Calculated properties

[r²SCAN+D3(BJ)] triclinic C8H6N2O2Te4 in P-1, ε_biax = -1% in the (010) plane: V/N = 14 Å³/atom
[r²SCAN+rVV10] triclinic C22H28MnN6O10S2 in P-1: H–O nearest-neighbor distance = 0.98 Å, H–C nearest-neighbor distance = 1.08 Å, C–O nearest-neighbor distance = 1.25 Å, N–C nearest-neighbor distance = 1.32 Å, closest C–C contact distance = 1.39 Å, C–S nearest-neighbor distance = 1.76 Å